tetragonal MoRh6Zn (P4/mmm) was studied in DFT (r2SCAN), where its real permittivity ε′ at 633 nm equals -8.1 and its ε″(633 nm) equals 58.

tetragonal Sc2ZrZn2 (P4/mbm) was studied in DFT (r2SCAN), where its real permittivity ε′ at 633 nm equals -6.5 and its ε″(633 nm) equals 12.

tetragonal Ta2RuPt (I4/mmm) was studied in DFT (r2SCAN), where its real permittivity ε′ at 633 nm equals 10 and its ε″(633 nm) equals 22.

Within DFT (r2SCAN), orthorhombic Y3Pt4Ga4 (Immm) is found to have a real permittivity ε′ at 633 nm of -5.2 and an ε″(633 nm) of 17.

Within DFT (r2SCAN), monoclinic Ag5F6 (C2/m) is found to have a real permittivity ε′ at 633 nm of 2.0 and an ε″(633 nm) of 0.41.

Within DFT (r2SCAN), monoclinic Hf6N5 (C2/m) is found to have a real permittivity ε′ at 633 nm of -10 and an ε″(633 nm) of 27.

Within DFT (r2SCAN), cubic Sc2RuCu (Fm-3m) is found to have a real permittivity ε′ at 633 nm of -1.4 and an ε″(633 nm) of 13.

hexagonal ScAl2 (P63/mmc) was studied in DFT (r2SCAN), where its real permittivity ε′ at 633 nm equals -0.49 and its ε″(633 nm) equals 28.

hexagonal CaMgCu (P-62m) was studied in DFT (r2SCAN), where its real permittivity ε′ at 633 nm equals -13 and its ε″(633 nm) equals 6.6.

Within DFT (r2SCAN), hexagonal ThMgZn4 (P6/mmm) is found to have a real permittivity ε′ at 633 nm of -3.9 and an ε″(633 nm) of 23.

Within DFT (r2SCAN), hexagonal YMg4Au (P-62m) is found to have a real permittivity ε′ at 633 nm of -9.9 and an ε″(633 nm) of 18.

Within DFT (r2SCAN), trigonal Hf4Sn2CN (P-3m1) is found to have a real permittivity ε′ at 633 nm of 1.3 and an ε″(633 nm) of 16.

Within DFT (r2SCAN), orthorhombic Zr2RhAs (Amm2) is found to have a real permittivity ε′ at 633 nm of 6.6 and an ε″(633 nm) of 24.

Within DFT (r2SCAN), tetragonal MgNiSn (P4/nmm) is found to have a real permittivity ε′ at 633 nm of -3.4 and an ε″(633 nm) of 7.8.

Within DFT (r2SCAN), tetragonal Sc4ZrIn3 (I4/mmm) is found to have a real permittivity ε′ at 633 nm of -0.68 and an ε″(633 nm) of 19.

monoclinic Mg8Ni2Ir (C2/m) was studied in DFT (r2SCAN), where its real permittivity ε′ at 633 nm equals -6.1 and its ε″(633 nm) equals 18.

Ni4Al (I4/m) was studied in DFT (r2SCAN), where its real permittivity ε′ at 633 nm equals -11 and its ε″(633 nm) equals 20.

Within DFT (r2SCAN), monoclinic Ca2Au3Ga2 (C2/m) is found to have a real permittivity ε′ at 633 nm of -9.6 and an ε″(633 nm) of 19.

rhombohedral Sc2Hf3Zn2 (R3m) was studied in DFT (r2SCAN), where its real permittivity ε′ at 633 nm equals 3.6 and its ε″(633 nm) equals 25.

Within DFT (r2SCAN), A15 Nb3Ga is found to have a real permittivity ε′ at 633 nm of -0.67 and an ε″(633 nm) of 31.

Within DFT (r2SCAN), orthorhombic Y7Ir2Se2 (Imm2) is found to have a real permittivity ε′ at 633 nm of 1.2 and an ε″(633 nm) of 12.

monoclinic HfIr (P21/m) was studied in DFT (r2SCAN), where its real permittivity ε′ at 633 nm equals 1.4 and its ε″(633 nm) equals 20.

Within DFT (r2SCAN), tetragonal Pd12In3Sb (P4/mmm) is found to have a real permittivity ε′ at 633 nm of -7.3 and an ε″(633 nm) of 26.

SrNi2Sn2 (P4/nmm) was studied in DFT (r2SCAN), where its real permittivity ε′ at 633 nm equals -6.1 and its ε″(633 nm) equals 9.8.

Within DFT (r2SCAN), La2CuAgAs2O2 (P-4m2) is found to have a real permittivity ε′ at 633 nm of 7.8 and an ε″(633 nm) of 1.7.

Within DFT (r2SCAN), orthorhombic V2RuIr5 (Amm2) is found to have a real permittivity ε′ at 633 nm of 17 and an ε″(633 nm) of 49.

tetragonal Sc4ZrN4 (I4/m) was studied in DFT (r2SCAN), where its real permittivity ε′ at 633 nm equals -2.4 and its ε″(633 nm) equals 7.0.

Pd9Au2Bi4 (P-3m1) was studied in DFT (r2SCAN), where its real permittivity ε′ at 633 nm equals -1.4 and its ε″(633 nm) equals 20.

Within DFT (r2SCAN), orthorhombic TbRu2CP (Cmcm) is found to have a real permittivity ε′ at 633 nm of 5.6 and an ε″(633 nm) of 18.

Within DFT (r2SCAN), tetragonal Ti2Nb2Ir (I4/mmm) is found to have a real permittivity ε′ at 633 nm of -10 and an ε″(633 nm) of 27.

Within DFT (r2SCAN), tetragonal SrAgAl3 (I4mm) is found to have a real permittivity ε′ at 633 nm of -6.2 and an ε″(633 nm) of 22.

Within DFT (r2SCAN), HfMo4 (C2/m) is found to have a real permittivity ε′ at 633 nm of -3.4 and an ε″(633 nm) of 28.